| formula | symmetry | functional | energy separation of the spin-split valence bands [meV] | linear spin-splitting coefficient for holes [eV Å] | CB spin splitting [meV] | conduction band spin splitting parameter αc [eV Å] |
|---|---|---|---|---|---|---|
| ThCuKSeS2 | No. 63 | r2SCAN+SOC | 0.00 | 0.00 | 0.00 | 0.00 |